Within PBE, In2AlGaP3As in Pm is found to have a mean interatomic distance between gallium and its 4 nearest neighbouring atoms of 2.453 Å and a mean interatomic distance between aluminum and its 4 nearest neighbouring atoms of 2.440 Å. lithium hexafluorohafnate in #162 was studied in DD-r2SCANH with spin-orbit coupling, where its energy by which the lowest direct gap exceeds the band gap with the DD-r2SCANH functional equals 0.15 eV. Within HSE06, WB<sub>2</sub>C<sub>2</sub> in #194 is found to have a computed electronic band gap of 0.00 eV. Within r²SCAN, CuAlSnS4 in Imma is found to have a modulus of rigidity of 45 GPa and a tensile modulus of 114 GPa. cesium hexachloroplumbate(IV) in #225 (+2.4% (001) biaxial strain) was studied in HSE06, where its computed electronic band gap equals 2.55 eV. SrOsO3 in Pm-3m was studied in r²SCAN, where its photon-energy span of the optically clear window above the lowest-lying plasmon mode equals 1.97 eV, its width of the photon-energy interval showing hyperbolic behaviour equals 0.63 eV, its C*<sub>ab</sub> equals 40, its L* equals 59, its a* value equals -7 and its CIELAB b* equals 39. Within r²SCAN, Sc<sub>2</sub>Co<sub>3</sub>Si in #194 is found to have a density of 5.90 g/cm3, a decomposition energy (negative if stable) of 14 meV atom⁻¹, a cohesive energy per atom of 5.00 eV/atom and a N(E<sub>F</sub>) of 0.682 per eV per atom. Within r²SCAN, Mg3Cd in I4/mmm is found to have a ΔH<sub>f</sub> of -0.05 eV/atom. Experiment gives Mg3Cd (P63/mmc) a formation enthalpy of -22.6 kJ/mol (298 K). Within PBEsol, Ag2Cd in R-3m is found to have an electron-phonon resistivity at 300 K of 3.8 micro-ohm cm. Within r²SCAN, CaMnF<sub>5</sub> in #15 is found to have a largest site-resolved magnetic moment of 3.20 μ_B, a J<sub>s</sub> of 0.00 T and an energy of the lowest non-ferromagnetic order relative to the ferromagnetic state of -28 meV per magnetic atom. BaCrMnAs<sub>2</sub> in #66 was studied in r²SCAN, where its largest site-resolved magnetic moment equals 3.83 μ_B, its J<sub>s</sub> equals 0.00 T, its modulus of the electron spin polarization P(E<sub>F</sub>) equals 0.0 % and its energy of the lowest non-ferromagnetic order relative to the ferromagnetic state equals -290 meV per magnetic atom. BaCdInH in #129 was studied in rev-vdW-DF2, where its density equals 6.04 g/cm3 and its N(E<sub>F</sub>) equals 0.438 per eV per atom. Within LDA, a 2D form of LaOBiS<sub>2</sub> in #129 (1L nanosheet) is found to have a cleavage energy E<sub>cl</sub> of 0.53 J/m2. MnBe2B2 in Immm (no spin) was studied in r²SCAN, where its ΔH<sub>f</sub> equals 0.11 eV/atom. Within r²SCAN, HfMnAs2 in P3m1 is found to have a total magnetic moment per atom of 0.00 Bohr magnetons per atom. TaNbAsP in #44 was studied in PBEsol, where its softest optical mode frequency at q = 0 (negative if unstable) equals 138.0 cm^-1.